Computed values

crystal & symmetry & system & method & S at carrier concentration 1e+18 cm⁻³ and T = 600 K [μV K⁻¹] & S at carrier concentration 1e+19 cm⁻³ and T = 600 K [μV K⁻¹] & S at carrier concentration 1e+20 cm⁻³ and T = 600 K [μV K⁻¹] \\
\hline
SrGa4O7 & Pmn21 & electrons & HSE06 + SOC & -453 & -259 & -98 \\